Crystal; Space group; Functional; Remark; Result
Bi2Se2S; R-3m, rhombohedral; r2SCAN with spin–orbit coupling; The undoped crystal's own electrons and holes change the coefficient by 10 μV/K or more up to 10¹⁸ per cm³ at 300 K, up to 10¹⁹ at 600 K and up to 10²⁰ at 900 K, and the second set's often at heavier doping and lower temperature too. Those values, of which some even have their sign reversed, hang on the gap, and on giving electrons and holes the same relaxation time. r2SCAN usually makes a gap too narrow. HSE06 gives these bands a gap of 0.13 eV; "intrinsic carrier conc. (T = 300 K) 3.8e+17 cm^-3; intrinsic carrier conc. (T = 600 K) 3.3e+18 cm^-3; intrinsic carrier conc. (T = 900 K) 1.3e+19 cm^-3"
Ca3Pb; Pm-3m, cubic; HSE06 with spin–orbit coupling; -; "intrinsic carrier conc. (T = 300 K) 8.2e+19 cm^-3; intrinsic carrier conc. (T = 600 K) 1.2e+20 cm^-3; intrinsic carrier conc. (T = 900 K) 1.9e+20 cm^-3"
Ba2SrIn2As4; C2/m, monoclinic; r2SCAN with spin–orbit coupling; The undoped crystal's own electrons and holes change the coefficient by 10 μV/K or more up to 10¹⁸ per cm³ at 600 K and up to 10¹⁹ at 900 K, and the second set's often at heavier doping and lower temperature too. Those values, of which some even have their sign reversed, hang on the gap, and on giving electrons and holes the same relaxation time. r2SCAN usually makes a gap too narrow. HSE06 gives these bands a gap of 0.73 eV; "intrinsic carrier conc. (T = 300 K) 2.1e+15 cm^-3; intrinsic carrier conc. (T = 600 K) 6.3e+17 cm^-3; intrinsic carrier conc. (T = 900 K) 5.9e+18 cm^-3"
LaSiP3; P21/c, monoclinic; HSE06 with spin–orbit coupling; -; intrinsic carrier conc. (T = 900 K) 6.3e+16 cm^-3
LiYbSb; Pnma, orthorhombic; r2SCAN with spin–orbit coupling; "The undoped crystal's own electrons and holes change the coefficient by 10 μV/K or more up to 10²¹ per cm³ at 300 K, up to 10²¹ at 600 K and up to 10²¹ at 900 K, and the second set's often at heavier doping and lower temperature too. Those values, of which some even have their sign reversed, hang on the overlap, and on giving electrons and holes the same relaxation time. r2SCAN can close a real gap; The holes are so heavy that they may hop rather than move in bands, which the calculation assumes"; "intrinsic carrier conc. (T = 300 K) 7.1e+20 cm^-3; intrinsic carrier conc. (T = 600 K) 1.5e+21 cm^-3; intrinsic carrier conc. (T = 900 K) 2.3e+21 cm^-3"
Cu2MgTiSe4; I-42m, tetragonal; r2SCAN with spin–orbit coupling; The undoped crystal's own electrons and holes change the coefficient by 10 μV/K or more up to 10¹⁸ per cm³ at 600 K and up to 10¹⁹ at 900 K, and the second set's often at heavier doping and lower temperature too. Those values hang on the gap, and on giving electrons and holes the same relaxation time. r2SCAN usually makes a gap too narrow. HSE06 gives these bands a gap of 1.71 eV; "intrinsic carrier conc. (T = 600 K) 6.3e+16 cm^-3; intrinsic carrier conc. (T = 900 K) 2.4e+18 cm^-3"
Bi2OSe2; Cmc21, orthorhombic; HSE06 with spin–orbit coupling; -; "intrinsic carrier conc. (T = 600 K) 1.1e+16 cm^-3; intrinsic carrier conc. (T = 900 K) 3.3e+17 cm^-3"
B20 RuGe; P213, cubic; r2SCAN with spin–orbit coupling; The undoped crystal's own electrons and holes change the coefficient by 10 μV/K or more up to 10²⁰ per cm³ at 300 K, up to 10²¹ at 600 K and up to 10²¹ at 900 K, and the second set's often at heavier doping and lower temperature too. Those values, of which some even have their sign reversed, hang on the gap, and on giving electrons and holes the same relaxation time. HSE06 gives these bands a gap of 0.52 eV; "intrinsic carrier conc. (T = 300 K) 5.2e+19 cm^-3; intrinsic carrier conc. (T = 600 K) 3.8e+20 cm^-3; intrinsic carrier conc. (T = 900 K) 8.8e+20 cm^-3"
Ag2CdSiO4; I-4, tetragonal; HSE06 with spin–orbit coupling; -; "intrinsic carrier conc. (T = 600 K) 2.5e+14 cm^-3; intrinsic carrier conc. (T = 900 K) 2.8e+16 cm^-3"
BaCuAs; P63/mmc, hexagonal; HSE06 with spin–orbit coupling; -; "intrinsic carrier conc. (T = 300 K) 8.6e+17 cm^-3; intrinsic carrier conc. (T = 600 K) 7.6e+18 cm^-3; intrinsic carrier conc. (T = 900 K) 2.3e+19 cm^-3"